Simulation summary

At the r2SCAN with the gap of HSE06, with independent particles level, I₃La [R-3c] shows a maximum refractive index over all polarization directions at a wavelength of 450 nm of 2.22.